DFT results

MgSrGe (space group Pnma) was studied in DFT-r2SCAN, where its electron–LO-phonon coupling constant αe equals 0.451, its polaronic binding energy of a conduction electron equals 9.8 meV and its ⟨ħω_LO⟩ equals 22 meV.

Ga₄PdRh₃Y₂ (space group P4̄m2) was studied in DFT-r2SCAN, where its n(Y 4d) per atom summed over filled states equals 1.8, its occupied Y 4d band centre relative to EF equals -2.70 eV, its n(Rh 4d) per atom summed over filled states equals 8.4, its occupied Rh 4d band centre relative to EF equals -2.63 eV, its n(Pd 4d) per atom summed over filled states equals 9.2 and its occupied Pd 4d band centre relative to EF equals -3.73 eV.

Within BEEF-vdW, Sn₂Zn₂Sr₃ (space group Immm) (+1.5% biaxial strain in the (001) plane) is found to have a N(E) within ~0.2 eV of EF of 0.442 states/eV per atom, an energy relative to the unstrained structure of 2.658 meV per atom and a mean in-plane stress σ∥ (positive = tensile) of 0.956 GPa.

ZrCa₆O₈ (space group Fm3̄m) was studied in DFT-r2SCAN, where its K0 equals 108 GPa.

Al on Ti's site in Ti2O(PO4)2 (space group P-1) (site 2i at 0.14 0.38 0.31) was studied in r2SCAN with HSE06 band edges (remark: further charges may be stable), where its zero-phonon line for electron capture in charge state 0 equals 3.25 eV, its lattice reorganization energy λ (e⁻ capture, initial q = 0) equals 1.82 eV, its ⟨ħω⟩ (e⁻ capture, initial q = 0) equals 69 meV, its lower-bound estimate of the Huang–Rhys parameter S for electron trapping in charge state 0 equals 26.3, its classical barrier for nonradiative electron capture in the 0 charge state equals 0.28 eV and its luminescence band maximum for radiative capture of an electron by the defect with charge 0 equals 1.43 eV.

Within DFT-r2SCAN, V6MoIr (space group Amm2) is found to have an average QTAIM charge of V of 0.50 e, an average QTAIM charge of Mo of -0.77 e and an average QTAIM charge of Ir of -2.21 e.

YS2 (space group C2/m) was studied in PBEsol, at the ground state's structure, where its Ce(III) 5d level depth below EC (est.) equals 0.08 eV.

Ca₃SiO₅ (C3S) (space group P6₃mc) (at 600 K) was studied in DFT-r2SCAN, where its frequency at which the normalised accumulated lattice thermal conductivity for 100 nm crystallites reaches 50% equals 91 cm^-1 and its frequency at which the normalised accumulated lattice thermal conductivity for 100 nm crystallites reaches 90% equals 398 cm^-1.

Within DFT-r2SCAN, Tl2PtF5 (space group Immm) is found to have a theoretical bandgap of 1.1 eV.

Within DFT-r2SCAN, interstitial H in gamma-Si3N4 (space group Fd-3m) (remark: in a cell of 28 atoms) is found to have a ΔV_rel(H_i) of 2.5 Å3.

Within DFT-r2SCAN, AgBaF₄ (space group I4/mcm) is found to have an energy separation to the next valence band of the same spin of 0.00 eV.

Within DFT-r2SCAN, moganite (silicon dioxide) (space group C2/c) (at 300 K) is found to have a wavenumber below which vibrational modes carry 50% of the heat current of 85 cm^-1 and a wavenumber below which vibrational modes carry 90% of the heat current of 419 cm^-1.

La2Cu2Sn3 (space group Cmcm) was studied in DFT-r2SCAN, where its unscreened free-carrier plasma energy ħω_p equals 2.31 eV, its smallest principal Drude plasma energy ħω_p equals 1.53 eV, its energy of the lowest-lying plasmon equals 13.16 eV, its solar absorptance of an opaque sample equals 47 %, its luminous transmittance of a 10 nm thick film equals 23 % and its bandwidth of hyperbolic dispersion equals 0.00 eV.

Within HSE06 + spin-orbit coupling, electrons in the conduction band of Ca₄Sb₂Te (space group I4̄2d) is found to have a highest power factor normalised by the relaxation time at 300 K of 25 ×10¹⁰ W/(m K² s), a highest power factor normalised by the relaxation time at 600 K of 44 ×10¹⁰ W/(m K² s) and a highest power factor normalised by the relaxation time at 900 K of 55 ×10¹⁰ W/(m K² s).

Within DFT-r2SCAN, SnPdHf (space group P6₃mc) is found to have a n(Hf 5d) per atom summed over filled states of 3.0, an occupied Hf 5d band centre relative to EF of -2.66 eV, a n(Pd 4d) per atom summed over filled states of 9.2, an occupied Pd 4d band centre relative to EF of -4.16 eV, a n(Sn 5s) per atom summed over filled states of 1.3 and an occupied Sn 5s band centre relative to EF of -8.45 eV.

Within DFT-r2SCAN, ZnMnCr₂ (space group P4mm) is found to have a reflectance at 450 nm of 50 %, a reflectance at 550 nm of 48 %, a reflectance at 633 nm of 45 % and a reflectance at 650 nm of 45 %.